Computed values

Crystal & Theory & Unit cell volume (Z = 1) [Å³] & Volume per atom [Å³] \\
\hline
AlB2-type manganese diboride & DFT (LDA) & 21.65 & 7.215 \\